Calculated properties

Within r2SCAN, Ca2Pd3AuSi4 in P-4m2 (remark: metallic, and in good metals electrons carry most of the heat) is found to have a B/G of 2.50, a longitudinal acoustic velocity of 5.11 km s⁻¹, a shear wave velocity of 2.61 km s⁻¹, an average speed of sound of 2.92 km s⁻¹, a θD of 334 K and a lower limit of lattice thermal conductivity of 0.85 W/mK. Within HSE06 + SOC, electrons in the conduction band of rhombohedral bismuth is found to have a thermoelectric power at 900 K and a carrier density of 1e+18 cm⁻³ of -25 μV K⁻¹, a thermoelectric power at 900 K and a carrier density of 1e+19 cm⁻³ of -37 μV K⁻¹, a thermoelectric power at 900 K and a carrier density of 1e+20 cm⁻³ of -103 μV K⁻¹ and a thermoelectric power at 900 K and a carrier density of 1e+21 cm⁻³ of -120 μV K⁻¹. Within r²SCAN+rVV10, Br2Tl in I4_1/a, tetragonal is found to have a DOS effective mass md* of the conduction band of 2.1 m_0, a conduction band effective density of states Nc at 300 K of 7.6e+19 per cm³, a ΔE to next CB of 0.51 eV, an effective mass (holes) of 3.6 m_0, a hole density-of-states effective mass of 6.3 m_0 and an effective DOS Nv (T = 300 K) of 4e+20 per cm³. Hole transport in GeKS4Tb in P2_1, monoclinic was studied in r²SCAN + SOC, where its thermoelectric power at 600 K and a carrier density of 1e+18 cm⁻³ equals 655 μV K⁻¹, its thermoelectric power at 600 K and a carrier density of 1e+19 cm⁻³ equals 457 μV K⁻¹, its thermoelectric power at 600 K and a carrier density of 1e+20 cm⁻³ equals 262 μV K⁻¹ and its thermoelectric power at 600 K and a carrier density of 1e+21 cm⁻³ equals 96 μV K⁻¹. Within r2SCAN, Cu2Fe3Pd4 in C2/m, monoclinic is found to have a formation enthalpy of -0.1 eV per atom. Within r2SCAN, EuCuSn2 in Cmcm is found to have an absolute local spin moment on Eu including SOC of 6.83 μ_B. Within r²SCAN+rVV10, RhTe4Y5 in I4/mmm, tetragonal is found to have an abs. cross section per particle volume (small sphere in water, 400–700 nm) of 9.4 μm²/μm³ and an abs. cross section per particle volume (small sphere in water, 700–1350 nm) of 15 μm²/μm³. Al4FeMn in P4/mmm, tetragonal was studied in r2SCAN, where its relative change in magnetic moment per unit volumetric strain, (dM/M)/(dV/V) equals 2.40 and its B equals 114 GPa. BaMnOsO6 in P312 (-4.5% biaxial strain in the (0001) plane, other dimensions held) was studied in PBEsol (remark: doubtful), where its ΔE vs. the undeformed cell equals 63.43 meV per atom and its direction-averaged in-plane stress σip (positive for tension) equals -16.73 GPa. Within r²SCAN+rVV10, AtMoS in F-43m, cubic is found to have an electron effective mass m* of 0.54 m_0. B1 lead telluride (uniaxial strain ε = +1.2% along [111]) was studied in SG4, where its lowest zone-centre optic mode frequency (negative when imaginary) equals 48.67 1/cm. Within r²SCAN+U, Co3MnO8 in P6_3mc, hexagonal is found to have a formation energy relative to the convex hull of 153 meV per atom and a mass per unit volume of 5.22 g/cm3. PtGe2Te2S2 in C2/m (at 600 K) was studied in r²SCAN+rVV10, where its median phonon mean free path for heat conduction equals 38 nm, its median vg (heat carriers) equals 2.0 km s⁻¹ and its κ-weighted median phonon relaxation time equals 18 ps. Y2IrZn in Amm2 was studied in r2SCAN, where its mean atoms-in-molecules (AIM) charge on Y equals 1.60 e, its mean atoms-in-molecules (AIM) charge on Ir equals -2.24 e and its mean atoms-in-molecules (AIM) charge on Zn equals -0.96 e. wurtzite cobalt(II) oxide in P6_3mc, hexagonal (T = 300 K) was studied in r²SCAN+U, where its lattice contribution to the thermal conductivity along a within one grain of size 100 nm equals 25 W/mK, its phonon thermal conductivity in the b direction inside one 100 nm grain equals 25 W/mK and its intragranular κ_lat along the c axis (grain size 100 nm) equals 29 W/mK. Within PBEsol, Ga2AlNSb2 in P3m1 is found to have an electronic DOS in a window of about ±0.4 eV centered on the Fermi energy of 0.257 states/eV per atom.